DFT results

Formula	Space group	Functional	Remark	ΔE_mix vs. P4/mmm SrMg4Ge3 and P4/mmm CaMg4Ge3 [meV per atom]
ordered Sr0.5Ca0.5Mg4Ge3	I4/mmm	TPSS	doubtful: it includes the strain energy of another functional's geometry	1.016